When orthorhombic Al1 Cs1 Pb1 Se3 [#63] is calculated with r2SCAN+rVV10, the energy above hull is 81 meV/atom, the cohesive energy is 3.69 eV/atom, the density is 5.11 g/cm³ and the formation energy with spin-orbit coupling is -1.028 eV/atom. We ran r2SCAN meta-GGA on monoclinic Cr1 O6 Ra1 Te1 [#5] and found that its energy above hull is 46 meV/atom, its cohesive energy is 4.72 eV/atom, its density is 6.05 g/cm³ and its formation energy with spin-orbit coupling is -2.013 eV/atom. We ran r2SCAN meta-GGA on monoclinic C1 Ho2 N6 Si4 [#14] (remark: 4f levels left out) and found that its energy above hull is 0.0 meV/atom and its density is 5.94 g/cm³. We ran r2SCAN meta-GGA on rhombohedral Na1 S1 Se1 Tb1 [#160] (remark: 4f levels left out) and found that its energy above hull is 5 meV/atom and its density is 5.02 g/cm³. When tetragonal Mo2 Na1 O8 Yb1 [#82] is calculated with r2SCAN meta-GGA, the energy above hull is 0.0 meV/atom, the cohesive energy is 5.61 eV/atom, the density is 5.81 g/cm³ and the formation energy with spin-orbit coupling is -2.524 eV/atom. When triclinic Mg1 Mn1 O7 P2 [#2] is calculated with r2SCAN+U, the energy above hull is 0.0 meV/atom and the density is 3.47 g/cm³. We ran r2SCAN+rVV10 on orthorhombic At1 Hf1 N1 [#59] and found that its energy above hull is 0.0 meV/atom, its density is 9.00 g/cm³ and its formation energy with spin-orbit coupling is -1.474 eV/atom. When monoclinic Br4 F2 Rb2 U1 [#12] is calculated with r2SCAN+U, the energy above hull is 28 meV/atom and the density is 4.51 g/cm³. We ran r2SCAN meta-GGA on monoclinic O9 Pd1 V3 [#15] and found that its energy above hull is 41 meV/atom, its cohesive energy is 5.42 eV/atom and its density is 3.35 g/cm³. We ran r2SCAN+rVV10 on monoclinic Mg1 Rb2 Te6 Zr2 [#12] and found that its energy above hull is 16 meV/atom, its cohesive energy is 3.90 eV/atom, its density is 4.82 g/cm³ and its formation energy with spin-orbit coupling is -1.126 eV/atom. We ran r2SCAN+rVV10 on AuSbBr4 [C2/c] and found that its energy above hull is 94 meV/atom, its cohesive energy is 2.48 eV/atom, its density is 4.86 g/cm³ and its formation energy with spin-orbit coupling is -0.366 eV/atom. We ran r2SCAN+rVV10 on monoclinic C2H6N8O3Pb [#14] and found that its energy above hull is 206 meV/atom, its cohesive energy is 4.32 eV/atom, its density is 3.19 g/cm³ and its formation energy with spin-orbit coupling is -0.329 eV/atom.